First-principles data

Within HSE06@PBE, MgCN2 in R-3m (-1.2% biaxial strain in the (0001) plane) is found to have a theoretical band gap of 4.97 eV.
Within DFT-PBEsol, C15 LaRh2 (with the lattice vectors of LaPt2) is found to have a mean distance to the nearest neighbour of 2.897 Å and a mean distance from the Rh site to its 6 nearest neighbours of 2.739 Å.
Within r2SCAN+rVV10, O9 Po3 W1 in P-3, no. 147 (remark: without LO-TO splitting) is found to have a highest zone-center phonon frequency of 857 cm-1.
Within DFT-r2SCAN, Ca1 Cr3 Cs4 I12 in Im-3, no. 204 is found to have a net magnetic moment of 0.60 μB/atom.
Within r2SCAN+rVV10, SeI3Br2 in Pmm2 is found to have a volume of 41.2 Å³/atom.
Within DFT-HSE06, three-coordinate oxygen vacancy neighboring yttrium in HfO2 at a relative chemical potential Δμ(O) of −3.9 eV (remark: Fermi level 2 eV below the conduction edge) is found to have a formation energy of 2.24 eV.
Within r2SCAN+D4, As1 S3 Sb1 in Pna21, no. 33 is found to have a theoretical band gap of 1.96 eV. In experiments on As1 S3 Sb1 (amorphous), the optical gap is 1.87 eV (film, 298 K, indirect allowed Tauc fit, after 532 nm laser illumination, optical transmission).
Within PBE+U, Li7 Mn2 O6 Rb1 in C2/m, no. 12 is found to have a volume of 12.3 Å³/atom.